Simulation summary

* tetragonal SrAgTeCl (P4/nmm, No. 129): DFT-PBEsol unit cell volume 204.2 Å³, number of atoms in the cell 8, volume per atom 25.52 Å³
* monoclinic PbCdS2 (Cm, No. 8): DFT-PBE unit cell volume (Z = 6) 571.0 Å³
* monoclinic CsBeBr3 (C2/m, No. 12): DFT-PBEsol unit cell volume (20 atoms) 648.4 Å³
* orthorhombic GaB4P4Sb (Imm2, No. 44): DFT-PBEsol unit cell volume (Z = 2) 284.3 Å³
* NiZrS2 (P2/m): r2SCAN+rVV10 unit cell volume (8 atoms) 134.6 Å³
* tetragonal Li2Pd3Zn (P4/mmm, No. 123): r2SCAN+SOC unit cell volume (6 atoms) 79.71 Å³, volume per atom 13.29 Å³
* hexagonal Mg4PtPdGe2 (P-6m2, No. 187): DFT-PBEsol unit cell volume (Z = 1) 140.5 Å³
* tetragonal TiMg (P4/nmm, No. 129): DFT-HSE06 unit cell volume (Z = 2) 77.63 Å³, volume per atom 19.41 Å³
* cubic TaNb2Ru (F-43m, No. 216): DFT (LDA) unit cell volume (16 atoms) 254.6 Å³, volume per atom 15.91 Å³
* monoclinic InGa3N2AsP (Cm, No. 8): DFT-PBE unit cell volume 280.4 Å³, number of atoms in the cell 16
* orthorhombic PbSnO3 (lead metastannate) (Amm2, No. 38): PET-MAD-S 1.6 (machine-learned potential) unit cell volume 138.5 Å³, number of atoms in the cell 10, volume per atom 13.85 Å³
* monoclinic RbTlIn2I2Cl2 (P2/m, No. 10): mBEEF unit cell volume 337.7 Å³, number of formula units Z 1
* Sr4AgF10 (R-3m): DFT-r2SCAN unit cell volume (hexagonal axes) 701.1 Å³, number of formula units Z 3, volume per atom 15.58 Å³
* hexagonal BaPt3Cu2 (P6/mmm, No. 191): HSE12s+SOC unit cell volume (Z = 1) 108.7 Å³, volume per atom 18.11 Å³
* B1 potassium fluoride: DFT-PBE unit cell volume 159.2 Å³, number of formula units Z 4
* cubic perovskite CaNbO3 (Pm-3m): DFT-r2SCAN unit cell volume (Z = 1) 63.85 Å³
* MgMnGa4Se8 (C2): r2SCAN+rVV10 unit cell volume (Z = 2) 695.8 Å³, volume per atom 24.85 Å³
* hexagonal LiBeAl2Sb3 (P6_3, No. 173): DFT-r2SCAN unit cell volume 1012 Å³, number of formula units Z 6
* monoclinic CoGa2Se3 (C2/m, No. 12): r2SCAN+rVV10 unit cell volume (24 atoms) 525.8 Å³
* hexagonal MoP (molybdenum phosphide) (P-6m2, No. 187): DFT-PBE unit cell volume (Z = 1) 29.03 Å³
* rhombohedral Ba3Si2O7 (R-3c, No. 167): DFT-r2SCAN unit cell volume (hexagonal axes, 216 atoms) 3836 Å³
* tetragonal MgGeO3 (magnesium metagermanate) (P4mm, No. 99): PET-OMAD-S+D3(BJ) (machine-learned potential) unit cell volume (5 atoms) 55.42 Å³, volume per atom 11.08 Å³
* monoclinic Ge2Sb2Te5 (GST) (Cm, No. 8): r2SCAN+D4 unit cell volume 554.6 Å³, number of atoms in the cell 18
* rhombohedral Ta2ZnC (R-3m, No. 166): PET-MAD-S 1.6 (machine-learned potential) unit cell volume (hexagonal axes, 12 atoms) 168.3 Å³
* trigonal CaLu2Au3 (P-3m1, No. 164): DFT-r2SCAN unit cell volume 132.1 Å³, number of atoms in the cell 6
* orthorhombic CsCeF5 (Immm, No. 71): DFT-r2SCAN unit cell volume (Z = 2) 381.9 Å³, volume per atom 27.28 Å³
* tetragonal RhSi4O10 (P4/ncc, No. 130): r2SCAN+D3(BJ) unit cell volume 812.6 Å³, number of formula units Z 4
* monoclinic CuHgGaTe3 (Cm, No. 8): PET-OMAD-S (machine-learned potential) unit cell volume 351.5 Å³, number of formula units Z 2
* monoclinic Sn4S2SeTe (C2/m, No. 12): DFT-r2SCAN unit cell volume 432.5 Å³, number of formula units Z 2
* Fe (Fm-3m): DFT-PBEsol unit cell volume 40.02 Å³, number of atoms in the cell 4, volume per atom 10.00 Å³
* tetragonal HfTaNbC3 (I4mm, No. 107): DFT-PBEsol unit cell volume (Z = 2) 136.2 Å³, volume per atom 11.35 Å³
* tetragonal CaLaPb (I4/mmm, No. 139): DFT-PBEsol unit cell volume (12 atoms) 393.0 Å³